Calculated properties

| crystal | space group | method | remark | mixing energy relative to InSb and InBi in the F-43m structure [meV atom⁻¹] |
|---|---|---|---|---|
| In2BiSb | P-4m2 | HSE06 | doubtful: it includes the strain energy of another functional's geometry | 5.707 |